Calculated properties

crystal & symmetry & theory & unit-cell volume [Å³] & number of formula units Z \\
\hline
C40H28CuN2O6 & P-1 & r²SCAN+rVV10 & 730.7 & 1 \\